DFT results

At the r2SCAN level, monoclinic NbW2Mo8 (C2/m) shows a real dielectric function ε_1(633 nm) of -0.48 and a dielectric loss factor ε″ at 633 nm wavelength of 31.

At the PBEsol level, tetragonal Ba2TlNbO6 (I4/m) (remark: without LO-TO splitting) shows a highest-frequency Γ mode without LO–TO splitting of 754 cm^-1.